Computed values

- Sm₂V₂O₇ [#227]: r2SCAN+U (remark: 4f moments left out) net magnetic moment 2.00 μB per formula unit
- BaFe₂GeN₂ [#11]: r2SCAN magnetic moment 0.00 μB/formula unit